* bixbyite In2O3 [Ia-3], Ga on In's site next to a vacancy of O: r²SCAN lowest energy found at a separation of 4.78 Å relative to the nearest-neighbor pair (charge state +2) 0.61 eV, lowest energy found at a separation of 4.98 Å relative to the nearest-neighbor pair (charge state +2) 0.27 eV